| formula | symmetry | functional | density [g/cm3] | E_compound − E_competing phases [meV per atom] | cohesive energy Ec [eV per atom] |
|---|---|---|---|---|---|
| Fe₂MnCl₇ | P1̄, #2 | r²SCAN+rVV10 | 3.28 | -7 | 3.56 |